Computed values

Compound	Symmetry	Method	⟨dNN⟩ (Bi site, 5-fold coordination) [Å]
HgTlBiSnBr4	Cm	DFT-r2SCAN	3.119